Calculations on Ca2MnGaO5 (Pnma) with r2SCAN+U yield a magnetic moment of 4.00 μB/formula unit.
Calculations on ThFe₂Si₂ (I4/mmm) with DFT-r2SCAN yield a magnetic moment of 0.00 μB/formula unit.